DFT results

HSE predicts that the (100) surface of HfTaAu [P4/nmm] (6.9 Å film) has a mean density of states in a window of roughly ±0.2 eV centred on E_F of 0.729 states/eV per atom.
GGA-PBEsol gives a (100) slab of Ru3Rh [Imm2] (6.7 Å thick film) a mean density of states in a window of roughly ±0.2 eV centred on E_F of 1.309 states/eV per atom.
GGA-PBEsol gives Hf3ZrC2N2 [R3m] a mean density of states in a window of roughly ±0.2 eV centred on E_F of 0.231 states/eV per atom.
GGA-PBEsol predicts that In2GaP3 [Immm] (on the lattice of In2GaAs3) has a mean density of states in a window of roughly ±0.2 eV centred on E_F of 0.615 states/eV per atom.
r2SCAN+rVV10 gives NbSi2 [Cmcm] a mean density of states in a window of roughly ±0.2 eV centred on E_F of 0.378 states/eV per atom.
r²SCAN predicts that a (110) slab of IrCuO4 [I4_1md] (8.8 Å thick film) has a mean density of states in a window of roughly ±0.2 eV centred on E_F of 0.565 states/eV per atom.
r²SCAN predicts that LuPt2Ni [P4/mmm] has a mean density of states in a window of roughly ±0.2 eV centred on E_F of 0.581 states/eV per atom, an average v_F of 3.589 10⁵ m/s, a spin polarisation in the vicinity of the Fermi level of -65.40 % and a largest local magnetic moment (spin contribution) of 0.512 μB.
r²SCAN predicts that Zr2Nb4C3 [P-3m1] has a mean density of states in a window of roughly ±0.2 eV centred on E_F of 0.766 states/eV per atom.